| compound | space group | case | experiment | theory | result |
|---|---|---|---|---|---|
| stannite ZnCu2SiS4 | I-42m | Ga on the Zn site (GaZn), 1 in every 4 substituted | undoped ZnCu2SiS4 (α, orthorhombic): band gap 3.04 eV | r2SCAN | calculated widest gap in the density of states around EF 0.667 eV; calculated energy gap between occupied and unoccupied states 0.000 eV |
| La6PdAg | I4/mmm | - | - | r2SCAN | DOS at EF 1.24 per eV per atom |